compound  space group  functional  remark  result
Li3Cl2F  I4/mmm  SevenNet-0+D3(BJ) (machine-learned potential)  -  volume of the unit cell (12 atoms) 166.6 Å³; volume per atom 13.88 Å³
4H-SiC  P63mc  DFT-PBEsol  -  volume of the unit cell 82.68 Å³; number of formula units Z 4
CuO  P4₂/mmc, #131  DFT (r2SCAN)  -  volume of the unit cell (4 atoms) 42.92 Å³
Sr₂ZnCd₃Pb₂Si₂  C2, #5  SG4  -  volume of the unit cell 495.2 Å³; number of formula units Z 2
MnCrTe₂  P3̄m1, #164  r2SCAN+rVV10  -  volume of the unit cell (Z = 1) 94.28 Å³
PtNiGeSi  P2₁/m, #11  DFT-PBE  -  volume of the unit cell (8 atoms) 117.1 Å³
Mg₃ZnCd₂Se₃Te₃  Cm, #8  hybrid DFT (HSE06)  -  volume of the unit cell (24 atoms) 714.2 Å³
BeGa2SiAs4  I-4  hybrid DFT (HSE06)  -  volume of the unit cell (Z = 2) 332.2 Å³
CuFeO(SO₄)  C2/c, #15  r2SCAN+U  -  volume of the unit cell 359.4 Å³; number of formula units Z 4
BaMgIn₃  I4̄m2, #119  DFT (LDA)  -  volume of the unit cell (10 atoms) 274.3 Å³
Ta₄IrCd₃  Pmmm, #47  SevenNet-0 (machine-learned potential)  doubtful: it relaxed to a cell whose proportions differ from the given one's by over 8%  volume of the unit cell (Z = 1) 145.6 Å³
CuInTe₂  I4̄2d, #122  DFT (LDA)  -  volume of the unit cell 469.0 Å³; number of formula units Z 4; volume per atom 29.31 Å³